First-principles data

ZnMn₂N (space group Cmcm) by r2SCAN -> shear modulus G 87 GPa, Young's modulus 203 GPa
CuZrNS (space group R-3m) by r2SCAN -> shear modulus G 60.9 GPa, Young's modulus 160 GPa, Poisson ratio (ν) 0.32, density 5.85 g/cm³, bulk modulus −V(∂P/∂V) 146 GPa, elastic anisotropy (universal index) 0.23
Ag₄MgSc (space group Cmmm) by r2SCAN -> shear modulus G 27.3 GPa, Young's modulus 74.2 GPa, Poisson ratio (ν) 0.36, density 7.63 g/cm³, bulk modulus −V(∂P/∂V) 88.7 GPa, elastic anisotropy (universal index) 5.5
Zn₃CuZr (space group P2₁/m) by r2SCAN -> shear modulus G 38.5 GPa, Young's modulus 104 GPa, Poisson ratio (ν) 0.35, density 7.69 g/cm³, bulk modulus −V(∂P/∂V) 111 GPa, elastic anisotropy (universal index) 4.3
Pt3HfS8 (space group P-3m1) by r²SCAN+rVV10 -> shear modulus G 25 GPa, Young's modulus 62 GPa
CoMo₃B₃ (space group Cmcm) by r2SCAN -> shear modulus G 208 GPa, Young's modulus 516 GPa, Poisson ratio (ν) 0.24, density 8.84 g/cm³, bulk modulus −V(∂P/∂V) 328 GPa, elastic anisotropy (universal index) 0.09
cesium hexafluoroarsenate (space group R-3) by r2SCAN -> shear modulus G 6.4 GPa, Young's modulus 16.9 GPa, Poisson ratio (ν) 0.31, density 3.94 g/cm³, bulk modulus −V(∂P/∂V) 15.2 GPa, elastic anisotropy (universal index) 3.8
BiYTe (space group I4/mmm) by r²SCAN+rVV10 -> shear modulus G 34.3 GPa, Young's modulus 87.0 GPa, Poisson ratio (ν) 0.27, density 7.95 g/cm³, bulk modulus −V(∂P/∂V) 62.1 GPa, elastic anisotropy (universal index) 1.1
Al₁₂Pt₆Sr (space group R-3m) by r2SCAN -> shear modulus G 67.8 GPa, Young's modulus 172 GPa, Poisson ratio (ν) 0.27, density 8.05 g/cm³, bulk modulus −V(∂P/∂V) 123 GPa, elastic anisotropy (universal index) 0.40
Rh₇Ru₃ (space group P-6m2) by r2SCAN -> shear modulus G 165 GPa, Young's modulus 417 GPa
Ni₂SbSe₂ (space group P6₃/mmc) by r²SCAN+rVV10 -> shear modulus G 26.7 GPa, Young's modulus 70.4 GPa, Poisson ratio (ν) 0.32, density 7.31 g/cm³, bulk modulus −V(∂P/∂V) 54.2 GPa, elastic anisotropy (universal index) 0.95
Na₃PrB₂O₆ (space group P2₁/c) by r2SCAN -> shear modulus G 29.2 GPa, Young's modulus 76.3 GPa, Poisson ratio (ν) 0.31, density 3.65 g/cm³, bulk modulus −V(∂P/∂V) 64.3 GPa, elastic anisotropy (universal index) 1.1